{"formula": "FeNaO3", "sg": "No. 167", "xc": "PBEsol", "remark": "not the ground state", "magnetic moment [μB/formula unit]": 0.00}
{"formula": "NbCrCN", "sg": "No. 123", "xc": "r2SCAN", "net moment [μB/formula unit]": 0.00}
{"formula": "LaMo(PO4)2", "sg": "P-3m1", "xc": "r²SCAN+U", "net magnetic moment [μB per formula unit]": 0.00}
{"formula": "Pt6Co7", "sg": "No. 166", "xc": "PBEsol", "magnetic moment [μB per formula unit]": 15.04}